Simulation summary

Compound  Space group  Functional  Result
Al4 Ge3 In1 La2  Amm2  MACE-MPA-0 (machine-learned potential)  unit cell volume 442.5 Å³; number of atoms in the cell 20
Cu3Co4Ge2  P-3m1  DFT-PBEsol  unit cell volume (9 atoms) 100.3 Å³
Ba1 Mg2 S3  C2/m  hybrid DFT (HSE06)  unit cell volume 536.4 Å³; number of atoms in the cell 24; volume per atom 22.35 Å³
Li1 Pd7  Fm$\bar{3}$m  DFT-PBEsol  unit cell volume (Z = 4) 455.7 Å³
Ge1 Ni2 Si1  Pmn2$_{1}$  DFT-PBEsol  unit cell volume 100.0 Å³; number of formula units Z 2; volume per atom 12.50 Å³
LiBiS  P21/m  vdW-DF3-opt2  unit cell volume (6 atoms) 145.9 Å³; volume per atom 24.32 Å³
Hg3 Te5 Zn2  Imm2  Stillinger-Weber (force field)  unit cell volume 628.9 Å³; number of formula units Z 2
B1 Li1 S2  R3m  DFT-PBE  unit cell volume (hexagonal axes, Z = 3) 184.8 Å³; volume per atom 15.40 Å³
Cu4 F8 Na1  C2/m  DFT (r2SCAN)  unit cell volume 370.0 Å³; number of formula units Z 2
Ni1 O18 Ti8  C2/m  DFT (r2SCAN)  unit cell volume 1209 Å³; number of formula units Z 4; volume per atom 11.19 Å³
Ag1 Ga3 La1  I$\bar{4}$m2  PET-MAD-S 1.6 (machine-learned potential)  unit cell volume 202.7 Å³; number of formula units Z 2
Bi1 La1 Na2 Se4  P2/m  DFT (r2SCAN)  unit cell volume (Z = 1) 222.1 Å³